compound, space group, case, method, median free path ℓ of the phonons that carry heat [nm], median speed of heat-carrying phonons [km s⁻¹], median τ of heat-carrying phonons [ps]
rhombohedral K₃B₆O₁₀Br, #160, at T = 300 K, r²SCAN, 8.4, 2.2, 6.0
monoclinic RhSbS₄, #12, at T = 300 K, r²SCAN+rVV10, 110, 3.5, 27
monoclinic MnBaP₂O₇, #14, at T = 600 K, r²SCAN+U, 7.5, 2.5, 2.9
monoclinic VNaF₄, #14, at T = 300 K, r²SCAN+U, 5.0, 2.2, 2.2